Q: What does r²SCAN give for LaPtPd2Ga2 (Cmmm) (-3.6% equibiaxial strain in (010))?
A: The ε⊥ (normal to the (010) plane) is 3.391 %.